Computed values

Compound  Symmetry  Functional  Result
Ba$_3$Tm$_2$O$_5$Cl$_2$  #139  DFT (r2SCAN)  cell volume V 472.1 Å³; number of formula units Z 2
lawsonite (CaAl$_2$Si$_2$O$_7$(OH)$_2$·H$_2$O)  #63  SCAN  cell volume V 669.6 Å³; number of atoms in the cell 76; volume per atom 8.810 Å³
CaGa$_2$O$_4$  #33  PBE+D3  cell volume V (Z = 8) 737.5 Å³
Pb$_2$ZrTiO$_6$  #123  DFT (PBE)  cell volume V 136.4 Å³; number of atoms in the cell 10